First-principles data

compound  space group  theory  result
Ag2PbSi  P63/mmc  r²SCAN  unit cell volume 179.4 Å³; number of atoms in the cell 8; volume per atom 22.42 Å³
WMo3N6  P63/mcm, no. 193  r²SCAN  unit cell volume 214.2 Å³; number of formula units Z 2; volume per atom 10.71 Å³
CaZrGeO5  P-1, no. 2  GGA-PBEsol  unit cell volume 210.9 Å³; number of atoms in the cell 16
ordered Sn0.5Si0.5C3  Amm2, no. 38  r²SCAN  unit cell volume 272.0 Å³; number of atoms in the cell 16
Ni9Be2Ge4  I-42m  r²SCAN  unit cell volume (30 atoms) 333.3 Å³; volume per atom 11.11 Å³
Na3Mg2IrO6  C2/m, no. 12  r²SCAN  unit cell volume (24 atoms) 256.6 Å³; volume per atom 10.69 Å³
Cs2MgSn3Se8  P212121  rev-vdW-DF2  unit cell volume (56 atoms) 1865 Å³
CuTcO4  P21/c, no. 14  r²SCAN  unit cell volume (Z = 2) 126.6 Å³
ScNb2Si  P4/mmm  HISS  unit cell volume (Z = 1) 69.16 Å³
Hf6MoAl  I4/mmm  r²SCAN  unit cell volume 325.9 Å³; number of atoms in the cell 16; volume per atom 20.37 Å³
In2Te  P-3m1  r2SCAN+rVV10  unit cell volume (6 atoms) 206.5 Å³; volume per atom 34.42 Å³
Ta8Sn  I4/mmm, no. 139  r²SCAN  unit cell volume 331.9 Å³; number of formula units Z 2; volume per atom 18.44 Å³
MgSn4Te5  I4/m, no. 87  GGA-PBEsol  unit cell volume 604.0 Å³; number of formula units Z 2; volume per atom 30.20 Å³
Lu2ScIr3  P-3m1, no. 164  r²SCAN  unit cell volume (6 atoms) 107.5 Å³
SrZn2Sb2  P-3m1, no. 164  PET-MAD-S 1.6 (machine-learned potential)  unit cell volume 135.9 Å³; number of atoms in the cell 5; volume per atom 27.17 Å³
NpNbO5  C2/m, no. 12  r²SCAN  unit cell volume 446.3 Å³; number of atoms in the cell 28
Cs2Na(CO3)F  C2  r²SCAN  unit cell volume 606.7 Å³; number of atoms in the cell 32; volume per atom 18.96 Å³
Ca3TaNb3N8  R-3m, no. 166  r²SCAN  unit cell volume (hexagonal axes) 572.0 Å³; number of formula units Z 3
TiAl3-type Pd3In  I4/mmm, no. 139  r2SCAN+SOC  unit cell volume (8 atoms) 127.9 Å³
AgSc2AsSe2  I-4m2  MS0  unit cell volume (Z = 2) 337.0 Å³; volume per atom 28.08 Å³
Hf2ReRh  P4/mmm, no. 123  r²SCAN  unit cell volume (Z = 1) 68.73 Å³
HfTiTaN3  I4mm, no. 107  MACE-MPA-0 (machine-learned potential)  unit cell volume 130.2 Å³; number of formula units Z 2
FeCoPdAu  Pmmm  GGA-PBEsol  unit cell volume (4 atoms) 54.65 Å³; volume per atom 13.66 Å³
Ni2CuAuTe8  C2/m, no. 12  rev-vdW-DF2  unit cell volume (Z = 2) 575.0 Å³